Formula; Space group; Method; Remark; Result
Ga3AlNAs3; Cm; DFT-PBEsol; -; "cell volume (16 atoms) 308.9 Å³; volume per atom 19.31 Å³"
RbBe2F5; No. 146; r2SCAN+rVV10; -; "cell volume (hexagonal axes) 649.9 Å³; number of atoms in the cell 48; volume per atom 13.54 Å³"
ZnSeO3; No. 61; rev-vdW-DF2; -; cell volume (Z = 8) 541.6 Å³
Na23Nb8O32; No. 8; DFT (r2SCAN); -; cell volume (Z = 2) 1557 Å³
wurtzite-stannite Cu2CdGeS4; Pmn21; hybrid DFT (HSE06); -; "cell volume (16 atoms) 322.4 Å³; volume per atom 20.15 Å³"
MgCo4Ga5; No. 123; DFT (r2SCAN); -; "cell volume 129.2 Å³; number of atoms in the cell 10"
Ga3GeSe2; No. 71; r2SCAN-L; -; cell volume (12 atoms) 242.8 Å³
Al2NP; P3m1; DFT-PBEsol; -; "cell volume (Z = 1) 59.75 Å³; volume per atom 14.94 Å³"
cubic ScN; -; optB88-vdW; -; "cell volume 91.42 Å³; number of formula units Z 4; volume per atom 11.43 Å³"
Ba5Sb2O2; No. 123; DFT (r2SCAN); -; "cell volume (9 atoms) 303.3 Å³; volume per atom 33.70 Å³"
Li3Fe4CdO8; No. 12; PBE+U; -; cell volume (Z = 2) 325.4 Å³
Gd2Si2B; No. 63; DFT (r2SCAN); -; "cell volume 424.4 Å³; number of atoms in the cell 20; volume per atom 21.22 Å³"
BaMn2Al2; I4/mmm; MACE-MPA-0 (machine-learned potential); doubtful: it relaxed to a cell whose proportions differ from the given one's by over 8%; cell volume (Z = 2) 224.3 Å³
In2MoO3; No. 143; DFT (r2SCAN); -; cell volume (54 atoms) 821.3 Å³
cubic BaSnO3; No. 221; B3LYP; -; "cell volume 72.35 Å³; number of formula units Z 1"
SrLa5Cd2; P4/mmm; DFT (r2SCAN); -; "cell volume 275.9 Å³; number of atoms in the cell 8"
Bi2S2Te; No. 12; vdW-DF; -; "cell volume 321.9 Å³; number of formula units Z 2"
CrS; No. 194; hybrid DFT (HSE06); not the ground state; cell volume (4 atoms) 66.78 Å³
MgAl5; No. 191; r2SCAN+rVV10; -; "cell volume 110.8 Å³; number of formula units Z 1"
Ga4AlN5; No. 119; DFT (LDA); -; "cell volume 220.1 Å³; number of formula units Z 2"
ordered Ga0.25Al0.75P0.75Sb0.25; No. 156; PBE0; -; cell volume (8 atoms) 179.6 Å³
KNaTeO4; No. 11; DFT (r2SCAN); -; "cell volume (14 atoms) 255.6 Å³; volume per atom 18.26 Å³"
CePdGa3; No. 63; DFT (r2SCAN); -; "cell volume 386.6 Å³; number of formula units Z 4"
MnFe2PtPd2; No. 2; PET-OMat-S (machine-learned potential); -; "cell volume 85.55 Å³; number of atoms in the cell 6"